Computed values

Calculations on C21H14FIO2S [P-1] with r²SCAN+rVV10 yield an average Bader volume per C atom of 10.5 Å³, an average Bader volume per H atom of 6.6 Å³, an average Bader volume per O atom of 15.6 Å³, an average Bader volume per S atom of 14.8 Å³, an average Bader volume per I atom of 46.0 Å³ and an average Bader volume per F atom of 16.0 Å³.

Calculations on Gd₂CI [P6₃/mmc] with r2SCAN yield an average Bader volume per Gd atom of 18.7 Å³, an average Bader volume per C atom of 20.4 Å³ and an average Bader volume per I atom of 36.7 Å³.

Calculations on the Sr-Cu-Au compound Sr₃CuAu₃ [C2/m] with r2SCAN yield an average Bader volume per Sr atom of 20.6 Å³, an average Bader volume per Cu atom of 20.9 Å³ and an average Bader volume per Au atom of 35.7 Å³.

With r2SCAN, we obtain for Ta₄NiGe (tantalum nickel germanide) [I422] an average Bader volume per Ta atom of 16.3 Å³, an average Bader volume per Ni atom of 14.6 Å³ and an average Bader volume per Ge atom of 16.8 Å³.

With r2SCAN, we obtain for the Pd-Cu-Ag-Au compound Pd₂Cu₂Ag₂Au [C2/m] an average Bader volume per Pd atom of 15.9 Å³, an average Bader volume per Cu atom of 11.9 Å³, an average Bader volume per Ag atom of 15.4 Å³ and an average Bader volume per Au atom of 18.7 Å³.

With r2SCAN, we obtain for the Ni-Pt compound Ni₂Pt [Immm] an average Bader volume per Ni atom of 10.3 Å³ and an average Bader volume per Pt atom of 16.4 Å³.

Calculations on the Fe-Rh-Pd compound Fe₂Rh₆Pd [C2/m] with r2SCAN yield an average Bader volume per Fe atom of 10.1 Å³, an average Bader volume per Rh atom of 14.6 Å³ and an average Bader volume per Pd atom of 14.7 Å³.

With r²SCAN+rVV10, we obtain for TlAgRe₂O₈ (thallium silver rhenium oxide) [C2/m] an average Bader volume per Tl atom of 27.2 Å³, an average Bader volume per Ag atom of 18.1 Å³, an average Bader volume per Re atom of 11.4 Å³ and an average Bader volume per O atom of 15.3 Å³.

With r²SCAN+rVV10, we obtain for BaSbO₂I [Cmcm] an average Bader volume per Ba atom of 25.3 Å³, an average Bader volume per Sb atom of 20.9 Å³, an average Bader volume per O atom of 15.0 Å³ and an average Bader volume per I atom of 44.5 Å³.

With r2SCAN, we obtain for InTa₃O₉ (indium tantalum oxide) [P2₁/m] an average Bader volume per In atom of 11.8 Å³, an average Bader volume per Ta atom of 9.1 Å³ and an average Bader volume per O atom of 13.1 Å³.

With r²SCAN+U+rVV10, we obtain for Cs₂VBr₅ (cesium vanadium bromide) [I4mm] an average Bader volume per Cs atom of 38.3 Å³, an average Bader volume per V atom of 11.5 Å³ and an average Bader volume per Br atom of 39.0 Å³.

Calculations on Tl2RaO2 [R-3m] with r²SCAN+rVV10 yield an average Bader volume per Tl atom of 29.7 Å³, an average Bader volume per Ra atom of 25.9 Å³ and an average Bader volume per O atom of 15.1 Å³.